Calculated properties

With r2SCAN, we obtain for orthorhombic Ba5Sb2O2 [Cmmm, no. 65] a volume of the unit cell (Z = 2) of 601.7 Å³ and a volume per atom of 33.43 Å³. Calculations on CaLa2RhS4O2 [P-1] with SevenNet-0 (machine-learned potential) yield a volume of the unit cell of 195.6 Å³ and a number of formula units Z of 1. Calculations on cubic InAuNi2 [Fm-3m, no. 225] with MACE-MPA-0 (machine-learned potential) yield a volume of the unit cell (Z = 4) of 236.8 Å³. Calculations on HfPdCuGe2 [I-4m2] with HSE06 yield a volume of the unit cell of 160.0 Å³, a number of formula units Z of 2 and a volume per atom of 16.00 Å³. With PBEsol, we obtain for tetragonal ZnPdLa2As2O2 [P-4m2, no. 115] a volume of the unit cell of 144.7 Å³ and a number of atoms in the cell of 8. With SevenNet-0+D3(BJ) (machine-learned potential), we obtain for orthorhombic Cd2HgS2Se [Imm2, no. 44] a volume of the unit cell of 319.7 Å³ and a number of formula units Z of 2. With PBEsol, we obtain for rhombohedral Ti3SbTe6 [R-3, no. 148] a volume of the unit cell (hexagonal axes, Z = 3) of 837.2 Å³. Calculations on tetragonal Ge2CO2 [I-4m2, no. 119] with PBE+D3(BJ) yield a volume of the unit cell of 121.6 Å³ and a number of atoms in the cell of 10. With r²SCAN+rVV10, we obtain for orthorhombic Bi2SeS2 [Immm, no. 71] a volume of the unit cell (Z = 2) of 294.6 Å³ and a volume per atom of 29.46 Å³. With r2SCAN, we obtain for LaCoGe3 [I4mm] a volume of the unit cell of 185.8 Å³ and a number of formula units Z of 2. Calculations on orthorhombic CoVTa [Ima2, no. 46] with HSEsol yield a volume of the unit cell (12 atoms) of 161.5 Å³. Calculations on orthorhombic CuAgZr4 [Cmmm, no. 65] with PBEsol yield a volume of the unit cell (Z = 2) of 236.5 Å³. With SevenNet-l3i5 (machine-learned potential), we obtain for hexagonal Cu2Ni3Y [P6/mmm, no. 191] a volume of the unit cell (6 atoms) of 84.34 Å³. With LDA, we obtain for ZnGa2GeO6 [P-3m1] a volume of the unit cell of 107.2 Å³ and a number of formula units Z of 1. Calculations on orthorhombic GaMg2AuCa [Fmm2, no. 42] with r²SCAN+SOC yield a volume of the unit cell (Z = 4) of 445.9 Å³ and a volume per atom of 22.29 Å³. With GFN1-xTB (tight binding), we obtain for Si7Ge4Sn3 [Cm] a volume of the unit cell (28 atoms) of 685.6 Å³.